PET-OMAD-S (machine-learned potential) predicts that intermetallic CaZnSn (P63mc, No. 186) has a conventional cell volume of 136.6 Å³ and a number of atoms in the cell of 6. PBEsol predicts that rock-salt vanadium monocarbide (Fm-3m, No. 225) has a conventional cell volume of 69.89 Å³ and a number of formula units Z of 4. PBEsol gives AlSiAs (Cm, No. 8) a conventional cell volume of 264.0 Å³, a number of atoms in the cell of 12 and a volume per atom of 22.00 Å³. r2SCAN predicts that ZrSi7C3Ge5 (R3m) has a conventional cell volume (hexagonal axes) of 852.6 Å³ and a number of formula units Z of 3. HSE06 gives Pb4Se3Te (Cmmm, No. 65) a conventional cell volume (16 atoms) of 490.8 Å³ and a volume per atom of 30.67 Å³. r2SCAN predicts that rubidium osmium bromide (Rb2OsBr6) (Fm-3m, No. 225) has a conventional cell volume of 1156 Å³ and a number of atoms in the cell of 36. BLYP+SOC predicts that intermetallic Mg4ZnAl (I422, No. 97) has a conventional cell volume of 256.5 Å³ and a number of atoms in the cell of 12. PBE gives intermetallic Mn2Ni4RhCu (I4/mmm, No. 139) a conventional cell volume of 191.0 Å³ and a number of atoms in the cell of 16. PBEsol+D3(BJ) gives Rb5BrI4 (I4/mmm, No. 139) a conventional cell volume of 875.4 Å³ and a number of formula units Z of 2. r2SCAN predicts that cubic perovskite caesium cadmium fluoride (Pm-3m, No. 221) has a conventional cell volume of 89.70 Å³ and a number of atoms in the cell of 5. r2SCAN gives lanthanum iridium carbide (LaIrC2) (Amm2, No. 38) a conventional cell volume (8 atoms) of 121.6 Å³. r2SCAN gives thorium tetraboride (ThB4) (P4/mbm, No. 127) a conventional cell volume of 217.2 Å³ and a number of atoms in the cell of 20.